DFT results

## wurtzite cadmium telluride in P6_3mc
r2SCAN meta-GGA results
Fröhlich coupling constant α_h: 0.76
Frohlich parameter (electron): 0.31